{"compound": "Zn4Pt5Rh", "space_group": "P4/mmm", "method": "r2SCAN", "slope of ln(magnetic moment) vs. ln(volume)": 1.21, "hydrostatic bulk modulus [GPa]": 207}
{"compound": "Fe7CoN2", "space_group": "Fm-3m", "method": "r2SCAN", "slope of ln(magnetic moment) vs. ln(volume)": 0.42, "hydrostatic bulk modulus [GPa]": 208}
{"compound": "D8₈ Mn5Si3", "method": "r2SCAN", "slope of ln(magnetic moment) vs. ln(volume)": 0.75, "hydrostatic bulk modulus [GPa]": 149}
{"compound": "InCrB2F8", "space_group": "C2/m", "method": "r2SCAN+U", "slope of ln(magnetic moment) vs. ln(volume)": 0.05, "hydrostatic bulk modulus [GPa]": 16.3}
{"compound": "AgIrVO6", "space_group": "P-31c", "method": "r2SCAN", "slope of ln(magnetic moment) vs. ln(volume)": 1.92, "hydrostatic bulk modulus [GPa]": 78.7}
{"compound": "GaPd5Mn", "space_group": "P4/mmm", "method": "r2SCAN", "slope of ln(magnetic moment) vs. ln(volume)": 0.24, "hydrostatic bulk modulus [GPa]": 150}
{"compound": "In4ZnY5", "space_group": "P4/mmm", "method": "r2SCAN", "slope of ln(magnetic moment) vs. ln(volume)": -0.08, "hydrostatic bulk modulus [GPa]": 62.4}
{"compound": "AlFeSc2C", "space_group": "P4/mmm", "method": "r2SCAN", "slope of ln(magnetic moment) vs. ln(volume)": 1.28, "hydrostatic bulk modulus [GPa]": 112}
{"compound": "Sc3AuIn2", "space_group": "P4/mmm", "method": "r2SCAN", "slope of ln(magnetic moment) vs. ln(volume)": -0.02, "hydrostatic bulk modulus [GPa]": 80.2}
{"compound": "Pb3CrLa5", "space_group": "P-62m", "method": "r2SCAN", "slope of ln(magnetic moment) vs. ln(volume)": 0.45, "hydrostatic bulk modulus [GPa]": 46.5}
{"compound": "V5Ge3B", "space_group": "P63/mcm", "method": "r2SCAN", "slope of ln(magnetic moment) vs. ln(volume)": 15.2, "hydrostatic bulk modulus [GPa]": 134}
{"compound": "TiCoIrPt", "space_group": "Pmmm", "method": "r2SCAN", "slope of ln(magnetic moment) vs. ln(volume)": 1.40, "hydrostatic bulk modulus [GPa]": 241}
{"compound": "Ga2Ru4MnCr", "space_group": "P4/mmm", "method": "r2SCAN", "slope of ln(magnetic moment) vs. ln(volume)": 2.03, "hydrostatic bulk modulus [GPa]": 223}
{"compound": "CrPd4Cu", "space_group": "P4/mmm", "method": "r2SCAN", "slope of ln(magnetic moment) vs. ln(volume)": 0.84, "hydrostatic bulk modulus [GPa]": 169}
{"compound": "Pd2GdSi2", "space_group": "I4/mmm", "method": "r2SCAN", "slope of ln(magnetic moment) vs. ln(volume)": 0.01, "hydrostatic bulk modulus [GPa]": 137}
{"compound": "Ag2BiV3S6", "space_group": "P-62m", "method": "r2SCAN", "slope of ln(magnetic moment) vs. ln(volume)": 6.97, "hydrostatic bulk modulus [GPa]": 65.6}